First-principles data

When half-Heusler PtScSb is calculated with DFT (r2SCAN), the Fröhlich coupling constant α for electrons is 0.238, the electron polaron binding energy E_p is 5.8 meV, the effective mass of the electron polaron is 1.2 m_0, the hole polaron coupling constant (Froehlich alpha) is 0.135, the binding energy E_pol of a hole polaron is 3.3 meV and the hole-polaron mass m_pol is 0.39 m_0.
We ran DFT (r2SCAN) on monoclinic GeTe2O6 (P2_1/c) and found that its Fröhlich coupling constant α for electrons is 3.38, its electron polaron binding energy E_p is 214 meV and its ⟨ħω_LO⟩ is 62 meV.
We ran DFT (r2SCAN) on rhombohedral BaCa2P2O8 (R-3) and found that its Fröhlich coupling constant α for electrons is 5.39, its electron polaron binding energy E_p is 313 meV and its ⟨ħω_LO⟩ is 54 meV.
When Ce2N2Se (P-3m1) is calculated with DFT (r2SCAN), the Fröhlich coupling constant α for electrons is 1.72, the electron polaron binding energy E_p is 94 meV, the effective mass of the electron polaron is 5.0 m_0 and the ⟨ħω_LO⟩ is 53 meV.
When Sr3Ga2N4 (Pnna) is calculated with DFT (r2SCAN), the Fröhlich coupling constant α for electrons is 1.38, the electron polaron binding energy E_p is 58 meV, the effective mass of the electron polaron is 0.36 m_0 and the ⟨ħω_LO⟩ is 42 meV.
We ran DFT (r2SCAN) on triclinic LiCdBO3 (lithium cadmium borate) (P-1) and found that its Fröhlich coupling constant α for electrons is 2.01, its electron polaron binding energy E_p is 130 meV, its effective mass of the electron polaron is 0.71 m_0 and its ⟨ħω_LO⟩ is 63 meV.
When orthorhombic Sr5In2P6 (strontium indium phosphide) (Pbam) is calculated with r2SCAN+rVV10 and r2SCAN, the Fröhlich coupling constant α for electrons is 0.758, the electron polaron binding energy E_p is 24 meV, the effective mass of the electron polaron is 0.43 m_0, the hole polaron coupling constant (Froehlich alpha) is 1.15, the binding energy E_pol of a hole polaron is 36 meV and the hole-polaron mass m_pol is 0.91 m_0.
When monoclinic ScAl3N4 (scandium aluminum nitride) (Cm) is calculated with DFT (r2SCAN), the Fröhlich coupling constant α for electrons is 0.692, the electron polaron binding energy E_p is 72 meV, the effective mass of the electron polaron is 0.38 m_0 and the ⟨ħω_LO⟩ is 104 meV.
When monoclinic ZnCa2SbP (P2_1/m) is calculated with r2SCAN+rVV10 and r2SCAN, the Fröhlich coupling constant α for electrons is 0.828, the electron polaron binding energy E_p is 24 meV, the effective mass of the electron polaron is 0.78 m_0, the hole polaron coupling constant (Froehlich alpha) is 0.556, the binding energy E_pol of a hole polaron is 16 meV and the hole-polaron mass m_pol is 0.24 m_0.
We ran r2SCAN+rVV10 and r2SCAN on monoclinic Sn2TeS3 (C2/m) and found that its Fröhlich coupling constant α for electrons is 0.672, its electron polaron binding energy E_p is 21 meV, its effective mass of the electron polaron is 0.48 m_0, its hole polaron coupling constant (Froehlich alpha) is 0.880, its binding energy E_pol of a hole polaron is 28 meV and its hole-polaron mass m_pol is 0.69 m_0.
We ran DFT (r2SCAN) on monoclinic LaTaN3 (lanthanum tantalum nitride) (Cm) and found that its Fröhlich coupling constant α for electrons is 1.11, its electron polaron binding energy E_p is 77 meV, its effective mass of the electron polaron is 1.0 m_0 and its ⟨ħω_LO⟩ is 68 meV.
When monoclinic RbGaS2 (rubidium gallium sulfide) (C2/c) is calculated with r2SCAN+rVV10 and r2SCAN, the Fröhlich coupling constant α for electrons is 1.73, the electron polaron binding energy E_p is 43 meV, the effective mass of the electron polaron is 0.43 m_0, the hole polaron coupling constant (Froehlich alpha) is 4.13, the binding energy E_pol of a hole polaron is 108 meV and the ⟨ħω_LO⟩ is 24 meV.